Simulation summary

We ran HSE12 on MgAgSe2O6 in C2/m (+1.2% uniaxial strain along [100]) and found that its computed E_gap is 0.00 eV. We ran hybrid DFT (HSE06) on half-Heusler lithium zinc arsenide in F-43m and found that its computed E_gap is 1.64 eV. As measured, it has a band gap of 1.5 eV (direct). When HfSSe in Pnma is calculated with hybrid DFT (HSE06), the computed E_gap is 1.58 eV. We ran rev-vdW-DF2 on the (100) surface of Ta3W2Mo2 in P-1 (8.1 Å film) and found that its computed E_gap is 0.00 eV.